With r2SCAN, we obtain for orthorhombic Ta₂W₅Mo (space group Pbam) an average Ta Bader charge of 0.77 e, an average W Bader charge of -0.27 e and an average Mo Bader charge of -0.17 e. Calculations on CoAuSe4 (space group P2/m) with r2SCAN yield an average Co Bader charge of 0.58 e, an average Au Bader charge of 0.16 e and an average Se Bader charge of -0.18 e. With r2SCAN, we obtain for cubic ZnGa₅O₈ (space group F4̄3m) an average Zn Bader charge of 1.29 e, an average Ga Bader charge of 1.88 e and an average O Bader charge of -1.34 e. With r2SCAN, we obtain for orthorhombic FePd₃Pt₂ (space group Cmmm) an average Fe Bader charge of 0.96 e, an average Pd Bader charge of -0.07 e and an average Pt Bader charge of -0.37 e. Calculations on orthorhombic lithium tantalate (space group Pnma) with r2SCAN yield an average Li Bader charge of 0.90 e, an average Ta Bader charge of 2.97 e and an average O Bader charge of -1.29 e. With r2SCAN+rVV10, we obtain for orthorhombic TaNiTe₅ (space group Cmcm) an average Ni Bader charge of 0.04 e, an average Ta Bader charge of 1.38 e and an average Te Bader charge of -0.28 e. With r2SCAN, we obtain for hexagonal copper (space group P6/mmm) an average Cu Bader charge of 0.00 e. Calculations on La3Zn4In7 (space group C2/m) with r2SCAN yield an average La Bader charge of 1.38 e, an average Zn Bader charge of -0.40 e and an average In Bader charge of -0.36 e. With r2SCAN, we obtain for monoclinic Li₄TiTcO₆ (space group C2) an average Li Bader charge of 0.90 e, an average Ti Bader charge of 2.30 e, an average Tc Bader charge of 2.03 e and an average O Bader charge of -1.32 e. Calculations on Ba2Mn2S5 (space group C2/m) with r2SCAN yield an average Ba Bader charge of 1.51 e, an average Mn Bader charge of 1.27 e and an average S Bader charge of -1.11 e. Calculations on triclinic C₇H₆BFO₃ (space group P1̄) with r2SCAN+rVV10 yield an average C Bader charge of 0.11 e, an average H Bader charge of 0.28 e, an average B Bader charge of 2.30 e, an average O Bader charge of -1.37 e and an average F Bader charge of -0.69 e. Calculations on Y2Au2Pb (space group P42/mnm) with r2SCAN yield an average Y Bader charge of 1.75 e, an average Au Bader charge of -1.49 e and an average Pb Bader charge of -0.52 e. Calculations on hexagonal Sc₂Ru₁₂Si₇ (space group P6̄) with r2SCAN yield an average Sc Bader charge of 1.69 e, an average Ru Bader charge of -0.65 e and an average Si Bader charge of 0.63 e. Calculations on monoclinic RbFeBr₄ (space group P2₁/m) with r2SCAN+U+rVV10 yield an average Rb Bader charge of 0.86 e, an average Fe Bader charge of 1.43 e and an average Br Bader charge of -0.57 e. Calculations on La4Si4I3 (space group C2/m) with r2SCAN+rVV10 yield an average La Bader charge of 1.47 e, an average Si Bader charge of -0.95 e and an average I Bader charge of -0.70 e. Calculations on monoclinic Sc₆AlAs₂Se₃ (space group C2/m) with r2SCAN yield an average Sc Bader charge of 1.58 e, an average Al Bader charge of -1.52 e, an average As Bader charge of -1.80 e and an average Se Bader charge of -1.45 e. With r2SCAN+rVV10, we obtain for C14H15NO5 (space group P1) an average C Bader charge of 0.35 e, an average H Bader charge of 0.16 e, an average O Bader charge of -1.24 e and an average N Bader charge of -1.12 e. Calculations on tetragonal Ca₂PdCu₃Ge₄ (space group P4̄m2) with r2SCAN yield an average Ca Bader charge of 1.42 e, an average Pd Bader charge of -0.68 e, an average Cu Bader charge of -0.27 e and an average Ge Bader charge of -0.33 e. With r2SCAN, we obtain for cubic RbAcPd₆O₈ (space group Pm3̄) an average Rb Bader charge of 0.81 e, an average Pd Bader charge of 0.82 e, an average Ac Bader charge of 2.22 e and an average O Bader charge of -1.00 e. With r2SCAN, we obtain for monoclinic BaPt(PO₄)₂ (space group C2/m) an average Ba Bader charge of 1.72 e, an average Pt Bader charge of 1.84 e, an average P Bader charge of 3.86 e and an average O Bader charge of -1.41 e. With r2SCAN, we obtain for tetragonal YHfNi (space group P4/nmm) an average Y Bader charge of 1.39 e, an average Hf Bader charge of 1.03 e and an average Ni Bader charge of -2.41 e. With r2SCAN, we obtain for Y2IrSn2 (space group C2/m) an average Y Bader charge of 1.66 e, an average Ir Bader charge of -1.92 e and an average Sn Bader charge of -0.70 e. With r2SCAN, we obtain for hexagonal LaZrGe₃ (space group P6₃/mmc) an average La Bader charge of 1.58 e, an average Zr Bader charge of 1.28 e and an average Ge Bader charge of -0.95 e. Calculations on monoclinic Fr₂ThSe₃ (space group C2/m) with r2SCAN+rVV10 yield an average Fr Bader charge of 0.78 e, an average Th Bader charge of 2.25 e and an average Se Bader charge of -1.27 e. Calculations on hexagonal Sr₃Co(CN)₃ (space group P6₃/m) with r2SCAN yield an average Sr Bader charge of 1.53 e, an average Co Bader charge of 0.01 e, an average C Bader charge of 0.16 e and an average N Bader charge of -1.69 e. With r2SCAN+rVV10, we obtain for BaLaNiTe3 (space group Cmcm) an average Ba Bader charge of 1.41 e, an average La Bader charge of 1.70 e, an average Ni Bader charge of 0.16 e and an average Te Bader charge of -1.09 e. Calculations on hexagonal YRh₂Sn (space group P6₃/mmc) with r2SCAN yield an average Y Bader charge of 1.74 e, an average Rh Bader charge of -1.02 e and an average Sn Bader charge of 0.30 e. With r2SCAN, we obtain for Ti4SnSiC2 (space group P-6m2) an average Ti Bader charge of 1.52 e, an average Sn Bader charge of -0.87 e, an average Si Bader charge of -1.09 e and an average C Bader charge of -2.05 e. Calculations on orthorhombic Th₃Ni₄Si₄ (space group Immm) with r2SCAN yield an average Th Bader charge of 1.76 e, an average Ni Bader charge of -0.74 e and an average Si Bader charge of -0.58 e. Calculations on K2LiCrCl6 (space group P-3m1) with r2SCAN+U+rVV10 yield an average K Bader charge of 0.89 e, an average Li Bader charge of 0.90 e, an average Cr Bader charge of 1.64 e and an average Cl Bader charge of -0.72 e. Calculations on cubic Sr₂CaMoO₆ (space group Fm3̄m) with r2SCAN yield an average Sr Bader charge of 1.67 e, an average Ca Bader charge of 1.54 e, an average Mo Bader charge of 2.92 e and an average O Bader charge of -1.30 e. Calculations on Dy2O3 (space group P-3m1) with r2SCAN yield an average Dy Bader charge of 2.15 e and an average O Bader charge of -1.43 e.